| Crystal | Space group | Functional | V–Fe nearest-neighbor distance [Å] | V–W nearest-neighbor distance [Å] |
|---|---|---|---|---|
| V3WFe2 | Cmmm | r2SCAN | 2.55 | 2.58 |